Calculated properties

Compound	Symmetry	Functional	Result
MnPt2AsF3	P-1	r²SCAN+rVV10	cell volume V (Z = 8) 895.4 Å³
ThURh2	F-43m	PBE	cell volume V 302.7 Å³; number of atoms in the cell 16
HgP	C2/m	rev-vdW-DF2	cell volume V 192.4 Å³; number of atoms in the cell 8; volume per atom 24.05 Å³
KNiFeF6	R-3m	r²SCAN+U	cell volume V (hexagonal axes) 737.6 Å³; number of formula units Z 6; volume per atom 13.66 Å³